Within r²SCAN, tetragonal TlY(AsO₄)₂ (I-4m2) is found to have a n(Tl 6s) per atom summed over filled states of 0.7, a VBM-referenced center of mass of the occupied Tl 6s partial DOS of -5.18 eV, a n(Tl 6p) per atom summed over filled states of 0.7, a VBM-referenced center of mass of the occupied Tl 6p partial DOS of -3.31 eV, a n(Y 4d) per atom summed over filled states of 1.1 and a VBM-referenced center of mass of the occupied Y 4d partial DOS of -2.61 eV. Within r²SCAN+rVV10, orthorhombic La₆SnAs₄ (Cmcm) is found to have a n(La 5d) per atom summed over filled states of 2.0, a n(La 4f) per atom summed over filled states of 0.1, a barycentre of the filled part of the La 4f band referenced to the Fermi energy of -1.81 eV, a n(Sn 5s) per atom summed over filled states of 1.4, a barycentre of the filled part of the Sn 5s band referenced to the Fermi energy of -6.73 eV and a n(Sn 5p) per atom summed over filled states of 3.1. Within r²SCAN, orthorhombic Zr₃Ru₄P₄ (Immm) is found to have a n(Zr 4d) per atom summed over filled states of 3.1, a barycentre of the filled part of the Zr 4d band referenced to the Fermi energy of -3.00 eV, a n(Ru 4d) per atom summed over filled states of 7.3, a barycentre of the filled part of the Ru 4d band referenced to the Fermi energy of -2.99 eV, a n(P 3p) per atom summed over filled states of 3.5 and a barycentre of the filled part of the P 3p band referenced to the Fermi energy of -5.12 eV. Within r²SCAN+rVV10, tetragonal Rb₂ReI₂Br₄ (I4/m) is found to have a n(Br 4p) per atom summed over filled states of 5.4 and a VBM-referenced center of mass of the occupied Br 4p partial DOS of -2.24 eV.